Computed values

According to r2SCAN+U, BiMn2O6 (P-31m) has a shear modulus of 90.0 GPa, a Young's modulus of 231 GPa, a Poisson ratio of 0.28, a density of 6.87 g/cm³, a hydrostatic bulk modulus of 173 GPa and a universal anisotropy index of 0.29.

According to r2SCAN shifted to the HSE06 gap, Ba3Sc4O9 (R-3) has an onset of direct absorption at 1 per μm of 5.40 eV, a calculated onset above band gap of 0.31 eV, an onset of direct absorption at 10 per μm of 5.66 eV, a direct absorption at 589 nm of 0.00 per μm and an efficiency of an ideal solar cell 0.5 μm thick by direct absorption of 0.0 %.